In2O5Sn in Cmcm, Cl_O, 8f site at (0, 0.05, 0.12), most favorable growth conditions for the defect | r²SCAN with HSE06 band edges (remark: further charges may be stable) | formation energy with Fermi level at valence band top (charge +1) -1.67 eV | formation energy with Fermi level at valence band top (charge 0) 1.22 eV
Al2Pt4ScY in P-6m2 | r2SCAN meta-GGA | plasma frequency 4.61 eV | rms Fermi velocity 5.52 ×10⁵ m/s | resistivity times mean free path 14.0 ×10⁻¹⁶ Ω m² | lowest plasma frequency 3.60 eV | highest plasma frequency 5.03 eV | resistivity times mean free path along best axis 12.0 ×10⁻¹⁶ Ω m²
Ba2O6SbTa in R3 | HSE06 hybrid DFT | calculated band gap 3.45 eV
AuPd2Sr6 in P-31m, (10-10) surface plane, top layer a half layer of Sr2Au, then Sr2Pd | r2SCAN meta-GGA | work function 2.58 eV
NaSeTeTl in I2_12_12_1 | SevenNet-0 (machine-learned potential) (remark: doubtful: it relaxed to a cell whose proportions differ from the given one's by over 8%; without LO-TO splitting) | highest zone-center phonon 161 cm-1
HfMgSnZn in Pmmm | r2SCAN meta-GGA | unscreened plasma energy of free electrons 5.48 eV | least unscreened plasma energy over polarisations 5.04 eV | lowest plasmon 14.59 eV | sunlight absorbed by an opaque piece 43 % | daylight through a 10 nm film 21 % | width of hyperbolic range 0.00 eV
Im-3m Na(110) on P63/mmc Hf2S(0001), fit 3 | r²SCAN+rVV10 | work of separation 2.01 J/m² | shortest distance across 2.63 Å | contact potential -3.06 eV
Cu5S7Si2 in Cc | r2SCAN meta-GGA | electrons per atom (filled shells, Cu 3d) 9.7 | band centre from the Fermi level (filled shells, Cu 3d) -1.95 eV | electrons per atom (filled shells, Si 3p) 2.2 | electrons per atom (filled shells, S 3p) 4.8 | band centre from the Fermi level (filled shells, S 3p) -4.22 eV